Simulation summary

When HP1-SiS2 [P21/c] (+2.4% uniaxial strain along [010], other dimensions held) is calculated with HSE06+BSE, the binding energy of the first direct exciton is 0.816 eV, the energy of the first bright exciton is 4.000 eV and the refractive index at 589 nm including excitonic effects is 2.298.
We ran HSE06+BSE on cubic Ba2 Fe1 O6 Ta1 [Fm-3m] (remark: not the ground state) and found that its binding energy of the first direct exciton is 0.505 eV and its refractive index at 589 nm including excitonic effects is 2.361.
We ran HSE06+BSE on triclinic F2 H3 [P1] (at 4.5 GPa) and found that its binding energy of the first direct exciton is 2.316 eV, its energy of the first bright exciton is 8.583 eV and its refractive index at 589 nm including excitonic effects is 1.419.
When orthorhombic C1 O2 [Pbcn] is calculated with HSE06+BSE, the binding energy of the first direct exciton is 4.556 eV and the refractive index at 589 nm including excitonic effects is 1.492. When C1 O2 (solid, Pa-3) is measured, the refractive index is 1.41 (at 589 nm).
We ran HSE06+BSE on tetragonal Bi1 Cs1 F4 [P4/mmm] and found that its binding energy of the first direct exciton is 0.906 eV, its energy of the first bright exciton is 5.012 eV and its refractive index at 589 nm including excitonic effects is 1.826.
When SiO2 [C2] (+1.5% uniaxial strain along [100], other dimensions held) is calculated with HSE06+BSE, the binding energy of the first direct exciton is 1.608 eV and the refractive index at 589 nm including excitonic effects is 1.491. In the lab, unstrained SiO2 (phase not stated) shows a refractive index of 1.55 (mean index). In the lab, unstrained SiO2 (α-quartz, P3121) shows an exciton binding energy of 0.6 eV (single crystal, approximate, absorption edge minus first exciton peak).
When monoclinic C2 Hg1 N2 Se2 [P2$_1$/c] is calculated with HSE06+BSE, the binding energy of the first direct exciton is 1.042 eV and the energy of the first bright exciton is 2.646 eV.
When C5N4 [R3c] (+2% biaxial strain in the (11-20) plane) is calculated with HSE06+BSE, the binding energy of the first direct exciton is 3.420 eV, the energy of the first bright exciton is 5.422 eV, the optical absorption threshold at 10 per micron is 5.304 eV, the R(589 nm) is 5.951 % and the n at 589 nm is 1.645.
When rhombohedral S3 Sc2 [R-3m] is calculated with HSE06+BSE, the binding energy of the first direct exciton is 0.298 eV, the energy of the first bright exciton is 2.910 eV, the optical absorption threshold at 10 per micron is 2.802 eV, the R(589 nm) is 24.54 % and the n at 589 nm is 2.963.
When orthorhombic Be1 F1 H1 [I2$_1$2$_1$2$_1$] is calculated with HSE06+BSE, the binding energy of the first direct exciton is 1.659 eV, the energy of the first bright exciton is 6.184 eV and the refractive index at 589 nm including excitonic effects is 1.562.
We ran HSE06+BSE on rhombohedral Cl2 H1 K1 [R-3m] and found that its binding energy of the first direct exciton is 1.437 eV, its energy of the first bright exciton is 5.352 eV and its refractive index at 589 nm including excitonic effects is 1.665.
When Y2CN2O2 [P63/mmc] is calculated with HSE06+BSE, the binding energy of the first direct exciton is 0.850 eV and the refractive index at 589 nm including excitonic effects is 1.986.
When rhombohedral Hf1 Mg2 O6 Ti1 [R3] is calculated with G0W0+BSE, the binding energy of the first direct exciton is 1.180 eV, the energy of the first bright exciton is 5.041 eV and the refractive index at 589 nm including excitonic effects is 2.117.
We ran G0W0+BSE on rhombohedral Ca2 O6 Sr1 Te1 [R-3] and found that its binding energy of the first direct exciton is 1.611 eV, its energy of the first bright exciton is 6.038 eV and its refractive index at 589 nm including excitonic effects is 1.796.
When tetragonal Cs2 F4 O2 Te1 [I4/mmm] (at 3 GPa) is calculated with HSE06+BSE, the binding energy of the first direct exciton is 2.757 eV and the energy of the first bright exciton is 3.177 eV.
When BaMg2P2O8 [P-3] (-3% biaxial strain in the (0001) plane, other dimensions held) is calculated with HSE06+BSE, the binding energy of the first direct exciton is 1.170 eV, the energy of the first bright exciton is 5.755 eV and the refractive index at 589 nm including excitonic effects is 1.642.
We ran G0W0+BSE on rhombohedral Ge1 Li1 Na1 O6 Te1 [R3] and found that its binding energy of the first direct exciton is 1.218 eV, its energy of the first bright exciton is 5.232 eV and its refractive index at 589 nm including excitonic effects is 1.795.
When monoclinic Au1 Cl1 Cs1 I1 [Cm] is calculated with G0W0+BSE, the binding energy of the first direct exciton is 2.455 eV, the energy of the first bright exciton is 5.572 eV and the refractive index at 589 nm including excitonic effects is 1.629.
We ran G0W0+BSE on triclinic C$_{14}$H$_{14}$N$_4$O$_6$ [P-1] (at 6 GPa) and found that its binding energy of the first direct exciton is 1.159 eV and its refractive index at 589 nm including excitonic effects is 1.889.
When cubic As1 Li3 O4 [P-43n] (+3% biaxial strain in the (001) plane, other dimensions held) is calculated with HSE06+BSE, the binding energy of the first direct exciton is 1.069 eV, the R(589 nm) is 7.809 % and the n at 589 nm is 1.776.
We ran HSE06+BSE on CsCdSbCl6 [P312] and found that its binding energy of the first direct exciton is 1.121 eV, its energy of the first bright exciton is 3.283 eV and its refractive index at 589 nm including excitonic effects is 2.054.
When monoclinic As1 Cl2 F1 [Cm] (at 2 GPa) is calculated with HSE06+BSE, the binding energy of the first direct exciton is 0.503 eV, the energy of the first bright exciton is 3.785 eV and the refractive index at 589 nm including excitonic effects is 2.203.
When rhombohedral Ca1 O6 Sb2 Sn1 [R3] is calculated with HSE06+BSE, the binding energy of the first direct exciton is 0.558 eV, the energy of the first bright exciton is 3.798 eV and the refractive index at 589 nm including excitonic effects is 2.284.
We ran G0W0+BSE on monoclinic C$_6$H$_8$N$_2$ [P2$_1$/c] (at 6 GPa) and found that its binding energy of the first direct exciton is 1.762 eV and its refractive index at 589 nm including excitonic effects is 1.879.